First-principles data

## WMo (Fd-3m), dilute Cu solute
r²SCAN results
remark: it replaces Mo; with a chemical potential of 0.0 eV for the replaced atom
enthalpy of solution from the pure element: 1.32 eV

## CoRu (Pmma, orthorhombic), single manganese impurity atom
r²SCAN results
remark: it replaces Co; with a chemical potential of 0.0 eV for the replaced atom
enthalpy of solution from the pure element: -0.40 eV